DFT results

Ti6PtZn (space group Pm-3), temperature: 300 by Boltzmann equation in PBEsol => mean frequency-normalised phonon broadening at 300 K from Boltzmann transport with the PBEsol functional 0.53 %, interband tunnelling share of κ$_{lat}$ at 300 K (Boltzmann equation, PBEsol functional) 2.26 %